Ti3TaRu4 [I4/mmm, no. 139] was studied in r2SCAN, where its conventional cell volume equals 235.8 Å³, its number of atoms in the cell equals 16 and its volume per atom equals 14.74 Å³.
VMo [Cmmm, no. 65] was studied in PET-OMAD-S (machine-learned potential), where its unit-cell volume equals 56.44 Å³ and its number of atoms in the cell equals 4.
CuAuSn [R-3m, no. 166] was studied in r2SCAN, where its unit-cell volume (hexagonal axes, Z = 6) equals 344.6 Å³.
Li2Ta3Os2Al [Pn-3m, no. 224] was studied in PBE, where its volume of the conventional unit cell equals 245.4 Å³, its number of atoms in the cell equals 16 and its volume per atom equals 15.34 Å³.
Within PBE, SrMg2Co9 [P6_3/mmc, no. 194] is found to have a volume of the conventional unit cell of 335.8 Å³ and a number of formula units Z of 2.
Within HSE06, TiMoCo4Ag2 [P-4m2, no. 115] is found to have a conventional cell volume (Z = 1) of 102.4 Å³.
TaRu2Al [P4/mmm, no. 123] was studied in PBE, where its conventional cell volume (Z = 1) equals 59.21 Å³.
Within r2SCAN, In6WO12 [R-3, no. 148] is found to have a unit cell volume (hexagonal axes, Z = 3) of 702.2 Å³.
NaNb3O6 [Immm] was studied in r2SCAN, where its volume of the conventional unit cell (40 atoms) equals 477.6 Å³.
EuBrCl [Pnma] was studied in r2SCAN+rVV10, where its unit-cell volume (12 atoms) equals 314.4 Å³.
ScPO4 (scandium phosphate) [Cmcm, no. 63] was studied in r2SCAN+U, where its volume of the unit cell equals 282.7 Å³ and its number of formula units Z equals 4.
Within r2SCAN, monoclinic rubidium dihydrogen phosphate [P2_1/m, no. 11] is found to have a cell volume V of 209.4 Å³ and a number of atoms in the cell of 16.
Within HSE06, BaTiO3 (barium titanate) [R-3, no. 148] is found to have a conventional cell volume (hexagonal axes) of 430.5 Å³ and a number of formula units Z of 6.
Within PBEsol, rock-salt ScN [Fm-3m] is found to have a unit cell volume of 89.46 Å³ and a number of atoms in the cell of 8.
ScNi3 [Pm-3m, no. 221] was studied in BEEF-vdW, where its cell volume V (4 atoms) equals 51.96 Å³ and its volume per atom equals 12.99 Å³.
chalcopyrite-type zinc silicon phosphide was studied in vdW-DF2, where its cell volume V (Z = 4) equals 328.2 Å³.
Within PBE, TiSi (titanium monosilicide) [Cmmm, no. 65] is found to have a unit-cell volume of 58.82 Å³, a number of formula units Z of 2 and a volume per atom of 14.71 Å³.
Within r2SCAN, Na10TaGaP6 [Cm, no. 8] is found to have a unit cell volume of 835.2 Å³ and a number of formula units Z of 2.
Within SevenNet-l3i5+D3(BJ) (machine-learned potential), Bi2SeSTe [Cm, no. 8] is found to have a unit cell volume (10 atoms) of 291.0 Å³.
YNb2Ru3 [P4/mmm, no. 123] was studied in HSE06, where its cell volume V (6 atoms) equals 102.8 Å³.
Within PBEsol, Ga2PSb [P3m1] is found to have a unit cell volume of 386.5 Å³ and a number of atoms in the cell of 16.
Within r2SCAN+D4, ThTeClF [P2_1/m, no. 11] is found to have a unit-cell volume (Z = 2) of 197.0 Å³ and a volume per atom of 24.63 Å³.
C15 ZrFe2 [Fd-3m, no. 227] was studied in r2SCAN, where its unit cell volume (24 atoms) equals 358.1 Å³ and its volume per atom equals 14.92 Å³.
Ni2AgS4 [P2/m, no. 10] was studied in PBEsol, where its unit cell volume (Z = 2) equals 231.4 Å³.